- monoclinic Sr2RhF7 (#14): DFT-HSE06 calculated minimum direct band gap 4.53 eV, calculated band gap including spin-orbit coupling 4.45 eV
- hexagonal Zr2ZnN (#194): DFT-r2SCAN absorption cross section per particle volume (C_abs/V) for a small sphere immersed in water, 400 to 700 nm 16 μm²/μm³, absorption cross section per particle volume (C_abs/V) for a small sphere immersed in water, 700 to 1350 nm 5.3 μm²/μm³